Formula & Symmetry & System & Method & Remark & Result \\
\hline
calcium difluoride (CaF$_{2}$) & Fm-3m, No. 225 & migration of the W interstitial, fluorite-type, +2 charge state & DFT-HSE06 & 4 of the search's elastic bands or relaxations gave no result, which could hide a lower path; r2SCAN's barrier changed by -0.58 eV from the smaller supercell to the larger, so it may not be converged in the cell's size; The program warned of excitonic_instability at the lowest form or on the highest hop, so an electronic state may not be the lowest; At the highest saddle the closed shell isn't the lowest electronic state & energy barrier for three-dimensional migration 3.65 eV \\
GaAs & - & Be migration by the vacancy mechanism, zinc-blende, on Ga's site, paired with a vacancy of Ga, charge -4 & DFT-HSE06 & The guest and the vacancy have formal charges of one sign, so they may repel, and be kept together only by the definition; this method missed its lab check & migration barrier in all three dimensions 2.11 eV \\
germanium (Ge) & - & migration of the Ag interstitial, +1 charge state & RPA+ on r2SCAN's orbitals & - & migration barrier in all three dimensions 0.28 eV \\
HfSiO4 & - & F migration by the interstitial mechanism, zircon-type, charge +1 & DFT-r2SCAN & this method missed its lab check & E$_{mig}$ for diffusion along [1 0 0] 1.71 eV \\
tetragonal magnesium difluoride & - & migration of the Mg interstitial, ion charge: 2, path: the easiest & HSE06 on a learned potential's paths & - & migration energy barrier 0.44 eV \\
BN & P63/mmc & Ag migration by the interstitial mechanism, hexagonal, charge 0, unpaired electrons: 1 & DFT-HSE06 & - & E$_{mig}$ within the (0 0 1) plane 0.07 eV \\
hafnium(IV) oxide (HfO$_{2}$) & - & diffusion of the Sr$_\text{Hf}$-V$_\text{Hf}$ complex, polar orthorhombic, -6 charge state & DFT-HSE06 & this method missed its lab check & E$_{mig}$ for diffusion along [0 0 1] 2.85 eV \\
D03 Fe$_{3}$Co & Fm-3m, No. 225 & V$_\text{Fe}$ migration, path: the easiest & r2SCAN on a learned potential's paths & - & migration energy barrier 1.06 eV \\
magnesium hexafluoroantimonate (MgSb$_{2}$F$_{12}$) & P-1, No. 2 & V$_\text{Mg}$ migration, ion charge: 2, path: the easiest & HSE06 on a learned potential's paths & - & migration energy barrier 1.77 eV \\
ZrO2 & - & Ca migration by the interstitial mechanism, monoclinic, charge +2 & RPA+ on HSE06's orbitals & this method missed its lab check & E$_{mig}$ (within the (-1 0 2) plane) 2.26 eV \\
gallium monophosphide (GaP) & - & diffusion of the Al$_\text{Ga}$-V$_\text{Ga}$ complex, -3 charge state & DFT-r2SCAN & - & energy barrier for three-dimensional migration 2.09 eV; max. E$_{TS}$ over solute jumps 1.87 eV \\
BaNiO2 & Cmcm & Ba migration by the vacancy mechanism, charge: 2, path: the easiest & HSE06 on a learned potential's paths & - & migration energy barrier 1.53 eV \\
carborundum (SiC) & - & migration of the B interstitial, 3C, +1 charge state & DFT-HSE06 & The lowest form's or the saddle's largest moves, in the smaller cell and then in HSE06, add up to over 0.8 Å, so HSE06's value is less sure; this method missed its lab check & migration barrier in all three dimensions 1.18 eV \\
strontium monotelluride (SrTe) & - & V$_\text{Te}$ migration, rock-salt, +2 charge state & DFT-r2SCAN & not checked against measurements & migration energy for a nearest-neighbour jump of 4.74 Å 1.74 eV \\
TiO2 & I41/amd & Al migration by the vacancy mechanism, anatase, on Ti's site, paired with a vacancy of Ti, charge -5 & DFT-HSE06 & The guest and the vacancy have formal charges of one sign, so they may repel, and be kept together only by the definition & E$_{mig}$ within the (1 0 -1) plane 2.24 eV; max. E$_{TS}$ over solute jumps 2.24 eV \\
lanthanum yttrium oxide (LaY$_{3}$O$_{6}$) & Ia-3, No. 206 & V$_\text{O}$ migration, ion charge: -2, path: the easiest & r2SCAN on a learned potential's paths & - & migration energy barrier 0.71 eV \\
aluminum(III) oxide (Al$_{2}$O$_{3}$) & R-3c, No. 167 & migration of the Hf interstitial, corundum, +2 charge state & DFT-r2SCAN & - & migration barrier height along [0 0 1] 2.94 eV; E$_{m}$ (3D, upper bound) 3.53 eV \\
indium gallium arsenide (InGaAs$_{2}$) & - & migration of the Ge interstitial, ordered zinc-blende, +2 charge state & DFT-HSE06 & - & E$_{mig}$ (within the (0 0 1) plane) 1.18 eV \\
aluminium arsenide (AlAs) & - & migration of the Hf interstitial, +1 charge state, unpaired electrons: 3 & RPA+ on r2SCAN's orbitals & If the spin changes on the way, to 1 unpaired electrons, the barrier in r2SCAN could be as low as 1.39 eV & migration barrier in all three dimensions 2.19 eV \\
indium mononitride (InN) & - & migration of the In interstitial, ion charge: 3, path: the easiest & r2SCAN on a learned potential's paths & - & migration energy barrier 0.85 eV \\
moly disulfide (MoS$_{2}$) & - & migration of the Ti interstitial, bulk 2H, +2 charge state, unpaired electrons: 2 & RPA+ on r2SCAN's orbitals & r2SCAN's barrier changed by -0.16 eV from the smaller supercell to the larger, so it may not be converged in the cell's size; this method missed its lab check & E$_{mig}$ (within the (0 0 1) plane) 1.19 eV \\
Ag$_{2}$SiS$_{3}$ & P2$_{1}$/c, No. 14 & V$_\text{Ag}$ migration, ion charge: 1, path: the easiest & HSE06 on a learned potential's paths & - & migration energy barrier 0.17 eV \\
beryllium monoxide (BeO) & - & diffusion of the N$_\text{O}$-V$_\text{O}$ complex, wurtzite, -1 charge state & RPA+ on HSE06's orbitals & At the highest saddle the closed shell isn't the lowest electronic state; this method missed its lab check & E$_{mig}$ (within the (0 0 1) plane) 5.39 eV \\
C & - & O migration by the interstitial mechanism, diamond-cubic, charge 0 & DFT-HSE06 & - & migration barrier in all three dimensions 3.16 eV \\
scandium indium oxide (Sc$_{2}$InO) & Cmcm, No. 63 & migration of the O interstitial, path: the easiest & r2SCAN on a learned potential's paths & - & migration energy barrier 1.20 eV \\
magnesium monoxide (MgO) & - & migration of the Zr interstitial, +4 charge state & DFT-HSE06 & 1 of the search's elastic bands or relaxations gave no result, which could hide a lower path; r2SCAN's barrier changed by -0.43 eV from the smaller supercell to the larger, so it may not be converged in the cell's size & energy barrier for three-dimensional migration 3.89 eV \\
GeO2 & P42/mnm & N migration by the interstitial mechanism, rutile, charge -1 & DFT-HSE06 & - & energy barrier for three-dimensional migration 2.31 eV \\
ZnO & - & Br migration by the interstitial mechanism, wurtzite, charge +1 & DFT-HSE06 & In r2SCAN a form with the displaced host atom further from the guest, or the host further rearranged, lies up to 0.2 eV below the lowest compact form; this method missed its lab check & E$_{mig}$ (within the (0 0 1) plane) 0.60 eV \\
zinc monoselenide (ZnSe) & - & migration of the K interstitial, +1 charge state & DFT-HSE06 & this method missed its lab check & migration barrier in all three dimensions 0.67 eV \\
barium trimolybdate (BaMo$_{3}$O$_{10}$) & P2$_{1}$/c, No. 14 & V$_\text{Ba}$ migration, ion charge: 2, path: the easiest & HSE06 on a learned potential's paths & - & migration energy barrier 1.86 eV \\
lanthanum aluminium oxide (LaAlO$_{3}$) & R-3c, No. 167 & migration of the P interstitial, rhombohedral, +5 charge state & DFT-r2SCAN & r2SCAN's barrier changed by +0.54 eV from the smaller supercell to the larger, so it may not be converged in the cell's size & energy barrier for three-dimensional migration 1.48 eV \\
SrTiO3 & I4/mcm & Ni migration by the interstitial mechanism, tetragonal, charge +2 & DFT-HSE06 & At the highest saddle the closed shell isn't the lowest electronic state; If the spin changes on the way, to 2 unpaired electrons, the barrier in r2SCAN could be as low as 1.77 eV; If the spin changes on the way, to 2 unpaired electrons, the barrier in HSE06 could be as low as 1.78 eV & energy barrier for three-dimensional migration 2.85 eV \\